DFT results

compound	symmetry	functional	cohesive energy by the RPA [eV per atom]	formation energy by the RPA [eV per atom]
SrMg2Sb2	P-3m1	the RPA on formation and cohesion (on r²SCAN's orbitals)	2.89	-0.94